Computed values

Calculations on AuGa$_{5}$Te$_{8}$ [No. 111] with PET-OMat-S (machine-learned potential) yield a ΔE$_{f}$ of -0.30 eV atom⁻¹.